Simulation summary

r²SCAN+rVV10 run on Ti3ZrTe8 (R-3m) finished: cell volume V (hexagonal axes) = 1052 Å³, number of formula units Z = 3